{"formula": "ordered Hg0.25Mg0.75S0.75Te0.25", "sg": "#160", "case": "same cell size and shape as HgCd3S3Te", "xc": "PET-OMat-S (machine-learned potential)", "shear modulus (Hill average) [GPa]": 16.69, "Young's modulus (Hill average) [GPa]": 42.43, "elastic constant C11 [GPa]": 54.69, "elastic constant C12 [GPa]": 18.54, "elastic constant C13 [GPa]": 17.20, "elastic constant C33 [GPa]": 63.34}
{"formula": "InLa3Se2", "sg": "#71", "xc": "r2SCAN+rVV10", "mean Bader basin volume (La) [Å³]": 24.6, "mean Bader basin volume (In) [Å³]": 41.5, "mean Bader basin volume (Se) [Å³]": 33.7}
{"formula": "Mg4NiPt3", "sg": "#139", "xc": "DFT (r2SCAN)", "states at Fermi level with spin-orbit coupling [per eV per atom]": 0.37, "cohesive energy with spin-orbit coupling [eV/atom]": 4.03}
{"formula": "Ce2Cs5F12", "sg": "#12", "xc": "hybrid DFT (HSE06)", "theoretical band gap [eV]": 0.20}
{"formula": "LaPd6Sb", "sg": "#123", "xc": "OFR2", "energy of formation [eV per atom]": -0.55}
{"formula": "aluminium oxychloride (AlOCl)", "sg": "#29", "xc": "r2SCAN+rVV10", "energy of formation [eV per atom]": -2.66, "lab value": "AlOCl (orthorhombic): formation enthalpy -793.3 kJ/mol (298 K)"}
{"formula": "amorphous As25Sb14Se61", "xc": "r2SCAN+rVV10", "remark": "a learned potential made the glass", "harmonic heat capacity (100 K) [J/(g K)]": 0.215, "harmonic heat capacity (150 K) [J/(g K)]": 0.252, "harmonic heat capacity (200 K) [J/(g K)]": 0.270, "harmonic heat capacity (250 K) [J/(g K)]": 0.279, "harmonic heat capacity (300 K) [J/(g K)]": 0.284, "harmonic heat capacity (400 K) [J/(g K)]": 0.290}
{"formula": "AuKTe4Y2", "sg": "#63", "xc": "r2SCAN+rVV10", "mean Bader charge (K) [e]": 0.80, "mean Bader charge (Y) [e]": 1.87, "mean Bader charge (Au) [e]": -0.42, "mean Bader charge (Te) [e]": -1.03}
{"formula": "ordered CuIn0.5Al0.5Se0.5S1.5", "sg": "#1", "case": "(100) face, terminated by Cu over S and Cu, from the bulk band edges", "xc": "DFT (r2SCAN)", "surface electron affinity [eV]": 4.25}
{"formula": "bixbyite indium(III) oxide", "case": "Ge(In)-W(In) associate", "xc": "hybrid DFT (HSE06)", "binding energy (positive if they attract) (Ge_In(+1) + W_In(+3) → Ge_In–W_In(+4)) [eV]": -0.72, "binding energy (positive if they attract) (Ge_In(+1) + W_In(+3) + 2 e⁻ → Ge_In–W_In(+2)) [eV]": -0.47}
{"formula": "BaSrLaRuO6", "sg": "R3", "case": "+1.5% uniaxial strain along [11-20]", "xc": "hybrid DFT (HSE06)", "remark": "not the ground state", "largest spin moment on one atom [μB]": 1.890, "energy relative to the unstrained cell [meV/atom]": 1.318, "uniaxial stress, positive in tension [GPa]": 1.890}
{"formula": "CaAuGe2", "sg": "Cmcm", "xc": "DFT (r2SCAN)", "theoretical band gap [eV]": 0.00}
{"formula": "Ga2Mg3Se6", "sg": "#5", "xc": "hybrid DFT (HSE06)", "theoretical band gap [eV]": 2.53}
{"formula": "Ba2MnTeO6", "sg": "Fm-3m", "case": "at 600 K", "xc": "r2SCAN+U", "median free path (heat carriers) [nm]": 12, "median speed (heat carriers) [km/s]": 2.7, "median lifetime (heat carriers) [ps]": 4.1}
{"formula": "GeI6MnRb2", "sg": "#1", "xc": "r2SCAN+U+rVV10", "mean Bader charge (Rb) [e]": 0.85, "mean Bader charge (Mn) [e]": 1.14, "mean Bader charge (Ge) [e]": 0.75, "mean Bader charge (I) [e]": -0.60}
{"formula": "CdSc2Se4", "sg": "P-42m", "xc": "DFT (PBEsol)", "lowest optical phonon at the zone centre (negative if imaginary) [cm⁻¹]": 46.50, "mean electronic relative permittivity": 6.496, "long-wavelength refractive index (mean over directions)": 2.549, "birefringence (extraordinary less ordinary index)": -0.038}
{"formula": "F8PbSr3", "sg": "#139", "xc": "DFT (r2SCAN)", "vibrational free energy (50 K) [meV/atom]": 37, "vibrational free energy (100 K) [meV/atom]": 34, "vibrational free energy (200 K) [meV/atom]": 19, "vibrational free energy (298 K) [meV/atom]": -7, "vibrational free energy (600 K) [meV/atom]": -127, "vibrational free energy (1000 K) [meV/atom]": -346}
{"formula": "BaAl2(P2O7)2", "sg": "P-1", "case": "Mg on Al's site", "xc": "r2SCAN with HSE06 band edges", "remark": "further charges may be stable", "zero phonon line (electron capture at charge 0) [eV]": 5.63, "relaxation energy (electron capture at charge 0) [eV]": 1.45, "mean phonon energy (electron capture at charge 0) [meV]": 95, "lower bound on the Huang Rhys factor (electron capture at charge 0)": 15.3, "classical barrier to nonradiative capture (electron capture at charge 0) [eV]": 3.00, "emission peak if radiative (electron capture at charge 0) [eV]": 4.18}
{"formula": "Zr4CoNiBi2", "sg": "Pm", "xc": "DFT (r2SCAN)", "nearest neighbours (Zr–Co) [Å]": 2.57, "nearest neighbours (Zr–Ni) [Å]": 2.65, "nearest neighbours (Ni–Bi) [Å]": 2.71, "nearest neighbours (Co–Bi) [Å]": 2.75}
{"formula": "Au2BaBiSn", "sg": "#119", "xc": "r2SCAN+rVV10", "permittivity at 633 nm (ε1)": -5.3, "permittivity at 633 nm (ε2)": 8.1}
{"formula": "Ge6Ni7Sc4", "sg": "#229", "xc": "DFT (r2SCAN)", "interband ε2 (0.5 eV)": 66, "interband ε2 (0.75 eV)": 53, "interband ε2 (1 eV)": 33, "interband ε2 (1.25 eV)": 32, "interband ε2 (1.5 eV)": 29, "interband ε2 (2 eV)": 16}
{"formula": "BiAlTeO6", "sg": "P-31c", "case": "holes", "xc": "HSE06+SOC", "Seebeck coefficient at 300 K (doping 1e+18 per cm³) [μV/K]": 489, "Seebeck coefficient at 300 K (doping 1e+19 per cm³) [μV/K]": 294, "Seebeck coefficient at 300 K (doping 1e+20 per cm³) [μV/K]": 121, "Seebeck coefficient at 300 K (doping 1e+21 per cm³) [μV/K]": 52}
{"formula": "ordered Na0.5Li1.5S", "sg": "#115", "xc": "DFT (PBEsol)", "lowest optical phonon at the zone centre (negative if imaginary) [cm⁻¹]": 136.6, "mean lattice thermal conductivity at 300 K [W/(m K)]": 2.469, "lattice thermal conductivity across the c axis at 300 K [W/(m K)]": 2.802, "lattice thermal conductivity along the c axis at 300 K [W/(m K)]": 1.804, "mean lattice thermal conductivity at 300 K with a single isotope of each element [W/(m K)]": 2.490}
{"formula": "NbSTe", "sg": "#216", "case": "same cell size and shape as PtSTe", "xc": "PBEsol+DMFT", "largest lasting moment of a d shell in the paramagnet [μB]": 0.131, "largest instantaneous moment of a d shell [μB]": 1.713, "mass enhancement of the quasiparticles": 1.048}